First-principles data

| Crystal | Space group | System | Theory | Result |
|---|---|---|---|---|
| KTl2ScCl6 | R-3 | - | HSE06 | calculated band gap 4.91 eV |
| GaCo2Ge2 | C2/c | - | r²SCAN | volume 14.2 Å³/atom |
| Pd5Fe3 | P4/mmm | [100] axis strained uniaxially by -2.4% | r²SCAN | calculated band gap 0.00 eV |
| CuBiLa2Se5 | Cmc21 | - | r2SCAN+rVV10 | distance to the next valence band 0.08 eV |
| AlPd4Ti | C2/m | - | r²SCAN | formation energy -0.70 eV/atom |
| CrInF4 | C2/c | temp. 300 K | r2SCAN+U | median speed (heat carriers along the best direction) 2.0 km/s; median lifetime (heat carriers along the best direction) 0.64 ps |
| InSc2YN | P4/mmm | - | r²SCAN | shear modulus 79.6 GPa; Young's modulus 190 GPa; Poisson ratio 0.20; density 5.31 g/cm³; hydrostatic bulk modulus 104 GPa; universal anisotropy index 0.09 |
| BaNiAuGa2 | P4/nmm | - | r²SCAN | nearest neighbours (Ni–Ga) 2.43 Å; nearest neighbours (Au–Ga) 2.65 Å; nearest neighbours (Ba–Ni) 3.36 Å |
| VTiGaO6 | P42nm | - | r²SCAN | hole mass (in the ab plane) 1.7 m_e; hole mass (along c) 2.8 m_e |
| wurtzite GaN | P63mc | B–F defect pair (BGa–FN) | r²SCAN | transition level above valence band (+2/0) 2.14 eV |
| CoMnGe | P4/nmm | - | r²SCAN | states at the Fermi level 0.47 per eV per atom |
| FeTa3 | Pm-3n | - | GGA-PBEsol | volume 15.8 Å³/atom |
| PdHg2KF8 | P-1 | - | HSE06 | calculated band gap 3.28 eV |
| Y5Se5S2 | C2/m | - | r2SCAN+rVV10 | shear modulus 37.7 GPa; Young's modulus 97.0 GPa; Poisson ratio 0.29; density 5.05 g/cm³; hydrostatic bulk modulus 75.5 GPa; universal anisotropy index 0.38 |
| chalcopyrite SnBeN2 | - | temp. 600 K | r²SCAN | frequency below which heat is carried in 100 nm grains (50%) 103 cm-1; frequency below which heat is carried in 100 nm grains (90%) 392 cm-1 |
| tetragonal tungsten monoboride (001)/trigonal SrZn2As2(0001) interface | - | - | r2SCAN+rVV10 | shortest distance across 2.19 Å; interface dipole 0.64 eV |